Simulation summary

DFT (r2SCAN) gives SrZn(SO4)2 (R-3) (at 300 K) a cubic forces at classical thermal displacements percent of harmonic of 12, a four phonon percent of heat carrying phonons scattering of 15 and a tunnelling percent of conductivity of 19.
DFT (r2SCAN) gives Ca2(PO4)Cl (Pbcm) (at 300 K) a cubic forces at classical thermal displacements percent of harmonic of 14, a four phonon percent of heat carrying phonons scattering of 11 and a tunnelling percent of conductivity of 17.
DFT (r2SCAN) predicts that FeAg2GeSe4 (Pmn21, orthorhombic) (at 300 K) has a cubic forces at classical thermal displacements percent of harmonic of 24, a four phonon percent of heat carrying phonons scattering of 21 and a tunnelling percent of conductivity of 13.
r²SCAN+U predicts that K3FeO3 (C2/m) (at 300 K) has a cubic forces at classical thermal displacements percent of harmonic of 22, a four phonon percent of heat carrying phonons scattering of 17 and a tunnelling percent of conductivity of 30.
r²SCAN+rVV10 predicts that TaBa2As3 (Cmcm, orthorhombic) (at 600 K) has a cubic forces at classical thermal displacements percent of harmonic of 25, a four phonon percent of heat carrying phonons scattering of 10 and a tunnelling percent of conductivity of 10.
DFT (r2SCAN) gives Sr3CaCu2O6 (Cm) (at 300 K) a cubic forces at classical thermal displacements percent of harmonic of 17, a four phonon percent of heat carrying phonons scattering of 5 and a tunnelling percent of conductivity of 7.
DFT (r2SCAN) gives Ca3TeO6 (P21/c) (at 300 K) a cubic forces at classical thermal displacements percent of harmonic of 14, a four phonon percent of heat carrying phonons scattering of 16 and a tunnelling percent of conductivity of 16.
r²SCAN+rVV10 predicts that Cs2UO2Cl4 (C2/m) (at 300 K) has a cubic forces at classical thermal displacements percent of harmonic of 20.
r²SCAN+U gives iron antimonate (Cmmm, orthorhombic) (at 300 K) a cubic forces at classical thermal displacements percent of harmonic of 13, a four phonon percent of heat carrying phonons scattering of 4 and a tunnelling percent of conductivity of 1.
DFT (r2SCAN) predicts that Mn2SrAsP (I4mm, tetragonal) (at 300 K) has a cubic forces at classical thermal displacements percent of harmonic of 20, a four phonon percent of heat carrying phonons scattering of 15 and a tunnelling percent of conductivity of 2.
DFT (r2SCAN) predicts that Zr3Ge (P42/n) (at 300 K) has a cubic forces at classical thermal displacements percent of harmonic of 14, a four phonon percent of heat carrying phonons scattering of 4 and a tunnelling percent of conductivity of 6.
DFT (r2SCAN) predicts that TaCu3Se3S (R3m, rhombohedral) (at 600 K) has a cubic forces at classical thermal displacements percent of harmonic of 26, a four phonon percent of heat carrying phonons scattering of 17 and a tunnelling percent of conductivity of 4.